First-principles data

According to HSE06@PBE, ordered Ga₀.₅Al₀.₅Sb (space group P4̄m2, no. 115) has a theoretical minimum direct band gap of 1.290 eV. At the HSE level, wurtzite SiGe (space group P63mc) shows a theoretical minimum direct band gap of 1.132 eV. At the GGA-PBEsol level, ordered AlAs₀.₅Sb₀.₅ (space group R3m, no. 160) (under uniaxial strain of -2% in the [112̄0] direction) shows a theoretical minimum direct band gap of 0.320 eV. At the HSE06@PBE level, ordered Mg₀.₅Cd₀.₅S (space group R3̄m, no. 166) shows a theoretical minimum direct band gap of 2.514 eV. According to HSEsol, Li₂CaGeO₄ (space group I4̄2m, no. 121) (under biaxial strain of +1.5% in the (001) plane) has a theoretical minimum direct band gap of 5.994 eV. At the HSE level, Li₂RhScO₄ (space group P3̄m1, no. 164) (fixed Li₂RhAlO₄ cell) shows a theoretical minimum direct band gap of 3.297 eV. Measurements on unstrained CaO (NaCl structure, Fm-3m) find a smallest direct gap of 6.88 eV (2 K, at X). At the HSE level, B1 CaO ((001) biaxial strain, ε∥ = +3.6%, ε⊥ = 0) shows a theoretical minimum direct band gap of 5.653 eV. Measurements on ZnO (P63mc) find a band gap of 3.3 eV (298 K). At the GW (G₀W₀@PBE) level, rock-salt ZnO shows a theoretical minimum direct band gap of 3.426 eV. Experimentally, unstrained Si3N4 (c (cubic), Fd-3m) has a band gap of 4.8 eV. At the HSE06@PBE level, Si₃N₄ (space group I4̄3d, no. 220) (fixed Ge₃N₄ cell) shows a theoretical minimum direct band gap of 3.996 eV. At the r²SCAN level, ordered BaZr₀.₅Hf₀.₅O₃ (space group P4/mmm, no. 123) shows a theoretical minimum direct band gap of 3.910 eV. In experiments on unstrained CdTe (cubic, F-43m), the band gap is 1.44 eV (direct). According to PW91, zinc-blende CdTe (space group F-43m) (+3.6% biaxial strain in the (001) plane) has a theoretical minimum direct band gap of 0.463 eV. In the lab, ZnSe (cubic, F-43m) at ambient pressure shows a band gap of 2.8 eV. At the GW (G₀W₀@PBEsol) level, zinc-blende ZnSe (space group F-43m) (at 1 GPa) shows a theoretical minimum direct band gap of 2.406 eV. At the r²SCAN level, a two-dimensional crystal of WSeTe (+1% uniaxial strain along the shortest lattice vector) shows a theoretical minimum direct band gap of 1.323 eV. According to HSE, ordered Sc₀.₅Ga₀.₅N (space group P4̄m2, no. 115) (fixed ScAlN₂ cell) has a theoretical minimum direct band gap of 4.317 eV. At the PW91 level, the (11-20) surface of AlBAs2 (space group R3m) (16.4 Å film) shows a theoretical minimum direct band gap of 0.779 eV. At the HSE level, Al₃NP₂ (space group P3m1, no. 156) (fixed Ga₃NP₂ cell) shows a theoretical minimum direct band gap of 0.904 eV.